Task: estimate the r2SCAN+U result for a Ca₄NiO₆(011̄2) slab (R3̄c, #167) (top layer half a layer of Ca, then O).
Answer: γ_surf 1.58 J m⁻²

Task: estimate the r²SCAN result for ordered YZn₂Ga₀.₅Al₁.₅ (P4̄m2, #115).
Answer: formation enthalpy -0.43 eV/atom

Task: estimate the r²SCAN result for Ti₃NiGa₂ (P4/mmm, #123).
Answer: D(EF) 0.68 per eV per atom

Task: estimate the vdW-DF-cx result for monoclinic Cu2GeS3 (Cc).
Answer: stiffness matrix element C33 136 GPa, stiffness matrix element C44 27.3 GPa and stiffness matrix element C66 38.2 GPa

Q: What does a dielectric-dependent hybrid + SOC give for the β-AlGaO₃/β-Al₁.₂₅In₀.₂₅Ga₀.₅O₃ heterojunction (substrate: β-AlGaO₃(010)) (remark: this method failed a lab check: barrier for holes)?
A: The valence band offset ΔEv (positive if lower in β-Al₁.₂₅In₀.₂₅Ga₀.₅O₃) is 0.114 eV.

Q: What does r2SCAN+rVV10 give for amorphous silicon barium oxynitride (Ba/(Si+Ba) = 0.1, N/(N+O) = 0.55) (remark: a learned potential made the glass)?
A: The high-frequency dielectric constant is 3.26 and the static dielectric constant is 7.53.

Q: What does r2SCAN+rVV10 give for K₃BiSe₃ (P2₁3, #198)?
A: The 1D u_rms(K) at 298 K is 0.156 Å, the 1D u_rms(Bi) at 298 K is 0.141 Å and the 1D u_rms(Se) at 298 K is 0.146 Å.

Q: What does r²SCAN give for Y₂Si₄N₇ (P1, #1)?
A: The formation enthalpy is -1.46 eV/atom.